Computed values

- CaNi3Al2 (space group P6/mmm): HSE06 cell volume V (Z = 1) 90.00 Å³
- MgCu4P2 (space group P4_2/mnm): r²SCAN cell volume (14 atoms) 189.4 Å³
- Na3FeSiCO7 (space group P21/m): r²SCAN (remark: not the ground state) unit cell volume (Z = 2) 299.0 Å³
- Pd8Ge3Si (space group P-6m2): PBEsol cell volume V 173.4 Å³, number of formula units Z 1
- wurtzite BeS: PBEsol volume of the conventional unit cell (Z = 2) 56.79 Å³, volume per atom 14.20 Å³
- SrCdSi3 (space group I4mm): PET-MAD-S 1.6 (machine-learned potential) unit-cell volume (10 atoms) 211.3 Å³, volume per atom 21.13 Å³
- 2H-AgInO2 (space group P6_3/mmc): PBE conventional cell volume (8 atoms) 125.1 Å³
- Pd3In (space group Pm-3m): r²SCAN cell volume 63.96 Å³, number of atoms in the cell 4, volume per atom 15.99 Å³
- NiAl (space group P-6m2): PET-OMat-S (machine-learned potential) volume of the conventional unit cell (2 atoms) 25.01 Å³, volume per atom 12.50 Å³
- Li2MgSnSe4 (space group I-4m2): r2SCAN+rVV10 unit cell volume 333.9 Å³, number of atoms in the cell 16
- MgInGaTe4 (space group I-4): HSE06 cell volume 476.1 Å³, number of formula units Z 2
- tetragonal WO3 (space group P4/ncc): BLYP conventional cell volume (16 atoms) 234.2 Å³
- CuAuI4 (space group P4_2/mcm): r2SCAN+rVV10 unit cell volume 453.1 Å³, number of formula units Z 2
- TaPt6Zn (space group P4/mmm): r²SCAN conventional cell volume 121.5 Å³, number of atoms in the cell 8, volume per atom 15.19 Å³
- TaBiO5 (space group C2/c): r²SCAN unit cell volume 476.8 Å³, number of atoms in the cell 28
- Cs2NaPuAt6 (space group Fm-3m): r2SCAN+rVV10 volume of the conventional unit cell 1980 Å³, number of formula units Z 4